compound; space group; theory; volume of the conventional unit cell [Å³]; number of formula units Z
YBi3Fe4O12; Pm; r2SCAN+U; 237.0; 1